{"compound": "trigonal iron molybdenum oxide Fe15MoO24", "space_group": "P3m1", "method": "r2SCAN+U", "unit cell volume (Z = 1) [Å³]": 438.0}
{"compound": "orthorhombic intermetallic Fe3CoPt3Ni5", "space_group": "Pmmm", "method": "EAM (force field)", "unit cell volume [Å³]": 141.8, "number of formula units Z": 1}
{"compound": "tetragonal Na4BeAlSi4O12Cl", "space_group": "I-4", "method": "r2SCAN", "unit cell volume (46 atoms) [Å³]": 659.6}
{"compound": "cubic intermetallic InGa2Sn", "space_group": "Fm-3m", "method": "r2SCAN", "unit cell volume [Å³]": 364.1, "number of formula units Z": 4, "volume per atom [Å³]": 22.76}
{"compound": "alpha-tin monoxide", "method": "rVV10", "unit cell volume [Å³]": 74.86, "number of formula units Z": 2, "volume per atom [Å³]": 18.71}
{"compound": "CdTe (cadmium telluride)", "method": "RPBE+U+SOC", "unit cell volume [Å³]": 303.7, "number of atoms in the cell": 8}
{"compound": "CoAl2TiO6", "space_group": "P63mc", "method": "r2SCAN+U", "unit cell volume [Å³]": 602.4, "number of atoms in the cell": 60}
{"compound": "orthorhombic barium palladium germanide BaPd2Ge", "space_group": "Pmmn", "method": "r2SCAN", "unit cell volume (Z = 2) [Å³]": 188.9, "volume per atom [Å³]": 23.61}
{"compound": "trigonal In2BNAs2", "space_group": "P3m1", "method": "LDA", "unit cell volume (Z = 1) [Å³]": 110.5}
{"compound": "cubic titanium aluminum nitride Ti7AlN2", "space_group": "Fm-3m", "method": "MACE-MPA-0 (machine-learned potential)", "unit cell volume (40 atoms) [Å³]": 568.9, "volume per atom [Å³]": 14.22}
{"compound": "tetragonal yttrium scandium antimonide YScSb", "space_group": "I4/mmm", "method": "N12", "unit cell volume (Z = 4) [Å³]": 292.8}
{"compound": "Li2AlTeI3", "space_group": "Cm", "method": "r2SCAN+rVV10", "unit cell volume [Å³]": 467.0, "number of formula units Z": 2}
{"compound": "rhombohedral lead zinc sulfide PbZnS2", "space_group": "R3m", "method": "optB88-vdW", "unit cell volume (hexagonal axes, Z = 3) [Å³]": 326.4}
{"compound": "orthorhombic hafnium zirconium titanium oxide Hf2ZrTiO8", "space_group": "Pmmm", "method": "MACE-MPA-0+D3(BJ) (machine-learned potential)", "unit cell volume [Å³]": 146.5, "number of formula units Z": 1, "volume per atom [Å³]": 12.21}
{"compound": "cubic intermetallic SrYIr4", "space_group": "F-43m", "method": "PBEsol+U", "unit cell volume [Å³]": 433.3, "number of formula units Z": 4}
{"compound": "rhombohedral ordered Sn0.375Si0.625", "space_group": "R3m", "method": "r2SCAN", "unit cell volume (hexagonal axes) [Å³]": 609.1, "number of atoms in the cell": 24}
{"compound": "HfVO4", "space_group": "I-4m2", "method": "PBE", "unit cell volume (12 atoms) [Å³]": 151.0}
{"compound": "orthorhombic ordered NbAs0.5P0.5", "space_group": "Imm2", "method": "r2SCAN+D3(BJ)-ATM", "unit cell volume [Å³]": 132.8, "number of atoms in the cell": 8, "volume per atom [Å³]": 16.60}
{"compound": "trigonal Mg3H4Si2O9", "space_group": "P31m", "method": "SevenNet-l3i5+D3(BJ) (machine-learned potential)", "unit cell volume (Z = 1) [Å³]": 178.6, "volume per atom [Å³]": 9.922}
{"compound": "monoclinic Ge3SiO8", "space_group": "C2", "method": "PBE", "unit cell volume [Å³]": 373.5, "number of formula units Z": 2}
{"compound": "tetragonal BaN2 (barium pernitride)", "space_group": "I4/mmm", "method": "r2SCAN", "unit cell volume (Z = 2) [Å³]": 110.4}
{"compound": "tetragonal thallium strontium chloride Tl2SrCl4", "space_group": "I4/mmm", "method": "r2SCAN", "unit cell volume [Å³]": 409.1, "number of formula units Z": 2, "volume per atom [Å³]": 29.22}
{"compound": "TiNi4Cu", "space_group": "F-43m", "method": "r2SCAN", "unit cell volume [Å³]": 278.4, "number of formula units Z": 4, "volume per atom [Å³]": 11.60}
{"compound": "CaMg2Pd4", "space_group": "I4/mmm", "method": "r2SCAN", "unit cell volume (Z = 2) [Å³]": 248.6}
{"compound": "tetragonal rubidium cadmium fluoride Rb3Cd2F7", "space_group": "I4/mmm", "method": "r2SCAN", "unit cell volume [Å³]": 441.4, "number of formula units Z": 2}
{"compound": "orthorhombic Ga2GeO5", "space_group": "Pnnm", "method": "r2SCAN", "unit cell volume (32 atoms) [Å³]": 393.0}
{"compound": "orthorhombic cadmium magnesium oxide CdMgO2", "space_group": "Cmc2_1", "method": "PBEsol", "unit cell volume [Å³]": 207.8, "number of formula units Z": 4, "volume per atom [Å³]": 12.99}
{"compound": "Hf2MnB2", "space_group": "P4/mbm", "method": "r2SCAN", "unit cell volume (10 atoms) [Å³]": 122.9}
{"compound": "orthorhombic intermetallic TaTiPd4Zn2", "space_group": "Cmmm", "method": "r2SCAN", "unit cell volume [Å³]": 237.2, "number of formula units Z": 2, "volume per atom [Å³]": 14.83}
{"compound": "tetragonal LuOI (lutetium oxyiodide)", "space_group": "P4/nmm", "method": "r2SCAN+D3(BJ)", "unit cell volume [Å³]": 135.9, "number of formula units Z": 2}
{"compound": "cubic intermetallic MgAgSn", "space_group": "F-43m", "method": "AM05+SOC", "unit cell volume [Å³]": 268.0, "number of atoms in the cell": 12, "volume per atom [Å³]": 22.33}
{"compound": "Cu2CdSnSTe3", "space_group": "Cm", "method": "r2SCAN", "unit cell volume (Z = 2) [Å³]": 444.4}